{"compound": "Au4Al co-doped with Pd (8 of 16 Au sites) and Zn (1 of 4 Al sites)", "method": "DFT (r2SCAN)", "relative formation volume ΔVf/V_elements [%]": -2.10, "heat of formation (ΔH_form) [eV/atom]": -0.402, "decomposition energy (compound minus competing phases) [eV/atom]": 0.048}